Calculated properties

Formula; Space group; Case; Method; Remark; Formation energy from the elements [eV per atom]; measured
Heusler Ni2NbGa; -; -; LDA; -; -0.4; -
intermetallic Sc2Pd5Sn; Pbam; -; r2SCAN; -; -0.8; -
intermetallic MnCuGaAl; Pmmm; -; r2SCAN; -; -0.2; -
Ta3WB4 (tantalum tungsten boride); Cm; -; RPA@r2SCAN; -; -0.7; -
intermetallic SrCu2Al2; I4/mmm; -; r2SCAN; -; -0.2; -
TlAgB2Br8; R-3; -; r2SCAN+rVV10; -; -0.6; -
Co3PdPt12; P4/mmm; -; r2SCAN; -; -0.1; -
zinc monoxide (ZnO); I4/mcm; -; r2SCAN; -; -1.5; ZnO (P63mc): formation enthalpy = -348.28 kJ/mol (298.15 K)
C-type yttrium sesquioxide; -; -; HSEsol; -; -3.8; formation enthalpy = -455.4 kcal/mol (cubic, 298 K)
Ag2PdF5 (silver palladium fluoride); Immm; -; r2SCAN; -; -1.4; -
intermetallic ScZn4; I4/mmm; -; r2SCAN; -; -0.2; -
Si4GePd3; R3; -; LAK; doubtful: it includes the strain energy of another functional's geometry; 0.2; -
Rb2CeAcTe4 (rubidium cerium actinium telluride); P2/m; -; r2SCAN+rVV10; -; -1.7; -
Ba3V0.5As1.5O8; R-3m; substitutionally disordered alloy; r2SCAN; -; -2.7; -
Ba2V5O9 (barium vanadium oxide); P4/mmm; -; r2SCAN+U; -; -2.5; -
Pb5Ge4Sn; Imm2; -; LDA; doubtful: it includes the strain energy of another functional's geometry; 0.3; -
K4Re2OCl10; I4/mmm; -; r2SCAN+rVV10; -; -1.7; -
intermetallic MgRhPt; Imma; -; r2SCAN; -; -0.5; -
SrCu2P; I-4m2; -; SCAN+rVV10; doubtful: it includes the strain energy of another functional's geometry; -0.5; -
CoSe5 (cobalt selenide); P2/m; -; r2SCAN; -; -0.1; -
LaNaSeSO8; P3m1; -; SCAN; doubtful: it includes the strain energy of another functional's geometry; -2.0; -
Ba2NiPtO6 (barium nickel platinum oxide); R-3m; -; r2SCAN+U; -; -1.8; -
Hf4CoAuP2; Pm; -; r2SCAN; -; -0.9; -
Ca2TaPt4Si3; P-4m2; -; HSE06; -; -0.9; -
NaNp2F8 (sodium neptunium fluoride); P-1; -; r2SCAN+U; -; -3.9; -
Al4GeSiO10; Amm2; -; PBEsol; -; -2.7; -
MoPt; Pmma; -; r2SCAN; -; -0.3; -
Ca2CdAl7; P4mm; -; r2SCAN+SOC; -; -0.2; -
Bi4O7 (bismuth oxide); P-1; -; HSE06; -; -1.0; -
intermetallic Zr2FeRu; P4/mmm; -; r2SCAN; -; -0.4; -
RbSrNpCl6 (rubidium strontium neptunium chloride); P-31c; -; r2SCAN+U; -; -2.5; -
Au6AlP3; P-3m1; -; r2SCAN+rVV10; -; 0.0; -